Computed values

Cu2CdPbO2Te2 [Fmm2], pressurized to 2 GPa | r²SCAN | calculated density: 7.416 g/cm³ | ⟨dNN⟩: 2.194 Å | ⟨dNN⟩ (O site, 4-fold coordination): 2.120 Å
amorphous Al80Hf20 oxynitride with 50% N | r²SCAN+rVV10 (remark: a learned potential made the glass) | mass density (ρ): 4.86 g/cm³
Sc3BO6 [Cmc21] | r²SCAN+rVV10 | calculated density: 4.01 g/cm³ | E_hull (compound itself excluded from the hull): 50 meV atom⁻¹ | energy of cohesion: 7.15 eV atom⁻¹
TiMoSi4 [Cccm] | r²SCAN | calculated density: 5.22 g/cm³ | energy of cohesion: 5.26 eV atom⁻¹ | density of states at the Fermi level: 0.476 per eV per atom